{"formula": "BiCuSe2", "sg": "P3m1, no. 156", "xc": "r2SCAN+rVV10", "total magnetic moment per formula unit [μB]": 0.00}
{"formula": "YNbCo4B4", "sg": "P4/mmm", "xc": "r2SCAN meta-GGA", "magnetic moment [μB/formula unit]": 0.00}